Compound; Symmetry; Functional; Nearest-neighbour bond length d(Ti–Ir) [Å]; In–In nearest-neighbor distance [Å]
intermetallic Ti2IrIn; #123; DFT (r2SCAN); 2.69; 2.92